Cd4SeTe3 [No. 123] was studied in HISS, where its volume of the conventional unit cell equals 213.2 Å³ and its number of atoms in the cell equals 8.
Pd3Al [No. 140] was studied in LDA+SOC, where its volume of the conventional unit cell equals 222.6 Å³, its number of formula units Z equals 4 and its volume per atom equals 13.91 Å³.
Within r2SCAN+U, Ba4CoTaO8 [No. 65] is found to have a volume of the conventional unit cell of 443.5 Å³ and a number of formula units Z of 2.
Within DFT (PBEsol), Mg2Hg6S5Se3 [No. 156] is found to have a volume of the conventional unit cell of 416.3 Å³ and a number of formula units Z of 1.
Ni2In [No. 227] was studied in DFT (PBEsol), where its volume of the conventional unit cell equals 322.4 Å³ and its number of atoms in the cell equals 24.
Within r2SCAN+U, Ra3Fe2O8 [No. 166] is found to have a volume of the conventional unit cell (hexagonal axes) of 649.3 Å³ and a number of atoms in the cell of 39.
RhPtAl2 [No. 123] was studied in rVV10, where its volume of the conventional unit cell (4 atoms) equals 57.51 Å³.
4H-ZnS [P63mc] was studied in r2SCAN meta-GGA, where its volume of the conventional unit cell equals 156.6 Å³ and its number of atoms in the cell equals 8.
rammelsbergite (NiAs2) [Pnnm] was studied in r2SCAN meta-GGA, where its volume of the conventional unit cell equals 97.56 Å³, its number of atoms in the cell equals 6 and its volume per atom equals 16.26 Å³.
Within DFT (PBEsol), NaBiTi2O6 [No. 146] is found to have a volume of the conventional unit cell (hexagonal axes) of 348.6 Å³ and a number of formula units Z of 3.
BaPtCd3 [I4mm] was studied in HSE06 hybrid DFT, where its volume of the conventional unit cell equals 265.7 Å³ and its number of atoms in the cell equals 10.
YPtGe [No. 186] was studied in r2SCAN meta-GGA (remark: doubtful), where its volume of the conventional unit cell equals 119.6 Å³ and its number of atoms in the cell equals 6.
Within r2SCAN meta-GGA, MnFeAl3 [No. 63] (remark: doubtful) is found to have a volume of the conventional unit cell of 269.0 Å³ and a number of formula units Z of 4.
Sr2ZrPbO6 [No. 123] was studied in DFT-LDA, where its volume of the conventional unit cell (10 atoms) equals 143.2 Å³.
CoPtGeSi [No. 6] was studied in DFT (PBE), where its volume of the conventional unit cell equals 113.6 Å³ and its number of atoms in the cell equals 8.
Within r2SCAN meta-GGA, Sn7Ge16MoO48 [No. 1] is found to have a volume of the conventional unit cell (Z = 1) of 955.4 Å³ and a volume per atom of 13.27 Å³.
CdZn3Se2Te2 [R3m] was studied in WC, where its volume of the conventional unit cell (hexagonal axes) equals 649.2 Å³ and its number of formula units Z equals 3.
Within MACE-MPA-0 (machine-learned potential), Sc3Ru2Pt [No. 123] is found to have a volume of the conventional unit cell of 101.1 Å³ and a number of atoms in the cell of 6.
K2AgCoF6 [No. 225] was studied in DFT (PBE), where its volume of the conventional unit cell (Z = 4) equals 627.8 Å³.
Within r2SCAN+rVV10, HgSnSe2 [No. 156] is found to have a volume of the conventional unit cell (Z = 2) of 227.0 Å³ and a volume per atom of 28.38 Å³.
Within DFT-LDA, KInF4 [No. 119] is found to have a volume of the conventional unit cell of 186.5 Å³ and a number of formula units Z of 2.
Ag2C3S3 [No. 2] was studied in r2SCAN meta-GGA, where its volume of the conventional unit cell (16 atoms) equals 278.4 Å³ and its volume per atom equals 17.40 Å³.
Zn2AlO2N [No. 36] was studied in HSE06 hybrid DFT, where its volume of the conventional unit cell (24 atoms) equals 271.2 Å³.
Within r2SCAN+rVV10+SOC, Sn4H8N2S2 [No. 15] is found to have a volume of the conventional unit cell of 1044 Å³ and a number of formula units Z of 4.
TiRh2In [No. 225] was studied in DFT (PBEsol), where its volume of the conventional unit cell equals 244.4 Å³ and its number of formula units Z equals 4.
IrGa [Pnma] was studied in r2SCAN meta-GGA, where its volume of the conventional unit cell (8 atoms) equals 118.7 Å³.
Within HSE06 hybrid DFT, InAlAs2 [No. 33] is found to have a volume of the conventional unit cell of 407.5 Å³ and a number of atoms in the cell of 16.
Within MACE-MPA-0 (machine-learned potential), BaSrPdO3 [No. 44] is found to have a volume of the conventional unit cell of 203.1 Å³, a number of atoms in the cell of 12 and a volume per atom of 16.92 Å³.
La2MnGa6 [No. 225] was studied in DFT (PBEsol), where its volume of the conventional unit cell (36 atoms) equals 700.5 Å³.
ScHfZrRh [P4mm] was studied in r2SCAN meta-GGA, where its volume of the conventional unit cell (4 atoms) equals 80.56 Å³.
NaInSe2 [No. 166] was studied in optB86b-vdW, where its volume of the conventional unit cell (hexagonal axes) equals 290.2 Å³ and its number of formula units Z equals 3.
Within DFT (PBEsol), LaCoAlGa [No. 36] is found to have a volume of the conventional unit cell of 289.0 Å³ and a number of atoms in the cell of 16.